Calculated properties

r2SCAN with HSE06 band edges run on Mg3N2 (Ia-3), P on N's site, site 8a at 0 0 0 finished: double donor level (2+/+) above Ev = 0.29 eV, double donor level (2+/+) below Ec = 2.47 eV, donor level (+/0) above Ev = 0.71 eV, donor level (+/0) below Ec = 2.05 eV
DFT-r2SCAN run on Y2Ni2Ir5 (#166) finished: plasma frequency ωp = 2.95 eV, Fermi velocity vF (rms) = 2.41 ×10⁵ m/s, ρ·λ = 15.2 ×10⁻¹⁶ Ω m², lowest Drude plasma frequency = 2.28 eV, highest plasma frequency ωp in any direction = 3.23 eV, ρλ product along the best axis = 13.1 ×10⁻¹⁶ Ω m²
MACE-MPA-0 (machine-learned potential) run on MgV2O6 (C2/m) finished: min. optical phonon freq. at Γ (imag. as negative) = 79.13 cm-1
DFT-r2SCAN run on Nb4AuZnC2 (P-6m2) finished: DOS at the Fermi level = 0.52 per eV per atom
DFT-r2SCAN run on CaPdIn3 (Pnma) finished: magnitude of the Pd quadrupole coupling constant = 13.8 MHz, highest Pd NQR frequency = 4.09 MHz
HSE06 with spin–orbit coupling run on BiCu2AlSe4 (#121), p-type conduction finished: maximum S²σ/τ at 300 K = 15 ×10¹⁰ W/(m K² s), maximum S²σ/τ at 600 K = 36 ×10¹⁰ W/(m K² s), maximum S²σ/τ at 900 K = 55 ×10¹⁰ W/(m K² s)
DFT-r2SCAN run on NaCl-type promethium nitride finished: E_f = -1.69 eV/atom
DFT-r2SCAN run on ErNi2Si2 (#139) finished: B0 = 151 GPa
DFT-r2SCAN run on GdCoH6 (#166) finished: B0 = 84 GPa
DFT-r2SCAN run on Mg3CuGa2 (#72) finished: real dielectric function ε1(633 nm) = -7.7, Im(ε) at 633 nm = 34
PBEsol+SOC run on SnGe4 (#160), under uniaxial strain of +1.6% in the [0001] direction finished: calculated E_gap = 0.00 eV
r2SCAN+rVV10 run on amorphous titanium niobium zirconium silicon oxide (Ti0.3Nb0.27Zr0.24Si0.19O2.135) (remark: a learned potential made the glass; this method failed its lab check; its conductivities tend to be low) finished: Allen-Feldman thermal conductivity at 600 K = 1.08 W m⁻¹ K⁻¹